Formula & Method & Result \\
\hline
tetragonal CuGaSe2(110)/cubic AlP(110) heterointerface & r²SCAN+rVV10 with dielectric-dependent hybrid r²SCAN band edges & valence offset (film less substrate) 0.84 eV \\
F-43m SiC(110) on Fm-3m SnTe(110), fit 2 & r²SCAN+rVV10 with HSE06 band edges & valence offset (film less substrate) -2.01 eV; conduction offset (film less substrate) -0.0387 eV \\
orthorhombic GeSe(001)/monoclinic Ga2Se3(010) heterointerface & r²SCAN+rVV10 with HSE06 band edges & valence offset (film less substrate) 0.568 eV; conduction offset (film less substrate) -0.156 eV \\
cubic K2SiF6(110)/orthorhombic HfGeTe4(010) heterointerface & r²SCAN+rVV10 with HSE06 band edges & valence offset (film less substrate) -5.77 eV; conduction offset (film less substrate) 3.78 eV \\
orthorhombic YScO3(001)/orthorhombic Sr2Nb2O7(010) heterointerface & r²SCAN+rVV10 with HSE06 band edges & valence offset (film less substrate) 1.92 eV; conduction offset (film less substrate) 4.18 eV \\
orthorhombic LaGaO3(110)/rhombohedral LaAlO3(0001) heterointerface, lattice match 3 & r²SCAN+rVV10 with HSE06 band edges & valence offset (film less substrate) 0.00917 eV; conduction offset (film less substrate) 0.270 eV \\
tetragonal CuAlS2(110)/cubic Cu3TaS4(110) heterointerface & r²SCAN+rVV10 with HSE06 band edges & valence offset (film less substrate) -0.341 eV; conduction offset (film less substrate) -0.0523 eV \\
orthorhombic YBO3(100)/tetragonal Ag2ZnSnS4(103) heterointerface & r²SCAN+rVV10 with HSE06 band edges & valence offset (film less substrate) -2.34 eV; conduction offset (film less substrate) 3.45 eV \\